Simulation summary

Calculations on In₂TeSe₂ in I4₁md, tetragonal with r²SCAN+rVV10 yield a unit cell volume (20 atoms) of 678.4 Å³ and a volume per atom of 33.92 Å³.

Calculations on NbO₂ in C2, monoclinic with r²SCAN yield a unit cell volume (18 atoms) of 232.0 Å³.

With GGA-PBEsol, we obtain for cubic BaF₂ in Fm3̄m, cubic a unit cell volume (Z = 4) of 234.1 Å³ and a volume per atom of 19.51 Å³.

Calculations on Mg₃Cs₂GeAs₄ in C222, orthorhombic with r²SCAN+rVV10 yield a unit cell volume of 566.6 Å³, a number of atoms in the cell of 20 and a volume per atom of 28.33 Å³.

With r²SCAN+rVV10, we obtain for PdSiTe4 in Cmc21 a unit cell volume (24 atoms) of 674.6 Å³ and a volume per atom of 28.11 Å³.

Calculations on AlIn5WO12 in P1 with MACE-MPA-0+D3(BJ) (machine-learned potential) yield a unit cell volume of 230.1 Å³, a number of formula units Z of 1 and a volume per atom of 12.11 Å³.

Calculations on Na₄H₂O₂BrCl in Pm, monoclinic with r²SCAN yield a unit cell volume of 158.6 Å³ and a number of atoms in the cell of 10.

Calculations on YLu₃O₆ in Ia3̄, cubic with r²SCAN yield a unit cell volume of 1131 Å³ and a number of atoms in the cell of 80.

With GGA-PBEsol, we obtain for Ni₇Sr₃N₄ in Immm, orthorhombic a unit cell volume (28 atoms) of 430.1 Å³.

With r²SCAN, we obtain for LiNiU2S5 in Cmc21 a unit cell volume of 681.5 Å³, a number of atoms in the cell of 36 and a volume per atom of 18.93 Å³.

With r²SCAN+rVV10, we obtain for Zr3TiS8 in R-3m a unit cell volume (hexagonal axes) of 812.3 Å³, a number of atoms in the cell of 36 and a volume per atom of 22.56 Å³.

With r²SCAN, we obtain for Zn₄MgSe₄Te in Imm2, orthorhombic a unit cell volume of 490.7 Å³ and a number of atoms in the cell of 20.

Calculations on HgZn4S3Te2 in Imm2 with vdW-DF-C09 yield a unit cell volume of 485.6 Å³, a number of formula units Z of 2 and a volume per atom of 24.28 Å³.

Calculations on RbClO2 in Cmcm with r²SCAN yield a unit cell volume of 320.5 Å³ and a number of atoms in the cell of 16.

With r²SCAN, we obtain for Zn2Sn2Sb3P in C2 a unit cell volume of 464.5 Å³, a number of formula units Z of 2 and a volume per atom of 29.03 Å³.

Calculations on PtWTe₄ in P3̄m1, trigonal with GGA-PBEsol yield a unit cell volume (Z = 1) of 150.1 Å³.

Calculations on Ba2Ca2Fe2Al3 in P63/mmc with GGA-PBE yield a unit cell volume of 478.4 Å³ and a number of formula units Z of 2.

Calculations on Ga₃As₂Sb in P3m1, trigonal with GGA-PBEsol yield a unit cell volume of 147.8 Å³, a number of formula units Z of 1 and a volume per atom of 24.64 Å³.

With r²SCAN+rVV10, we obtain for α-VNaO₃ in C2/c, monoclinic a unit cell volume of 537.2 Å³, a number of formula units Z of 8 and a volume per atom of 13.43 Å³.

Calculations on Cs₈S₂TeSe in C2/m, monoclinic with MACE-MPA-0 (machine-learned potential) yield a unit cell volume of 1214 Å³ and a number of formula units Z of 2.

With HSE, we obtain for GaAl3O6 in I41/amd a unit cell volume of 772.0 Å³, a number of atoms in the cell of 80 and a volume per atom of 9.650 Å³.

Calculations on RbMgAsBr3Cl3 in P1 with BEEF-vdW yield a unit cell volume of 300.4 Å³ and a number of atoms in the cell of 9.

With MS0, we obtain for BeMgSi₂P₄ in I4̄, tetragonal a unit cell volume of 299.6 Å³ and a number of atoms in the cell of 16.

With r²SCAN+U+rVV10, we obtain for VBaCl₃ in P2₁/m, monoclinic a unit cell volume (10 atoms) of 251.7 Å³.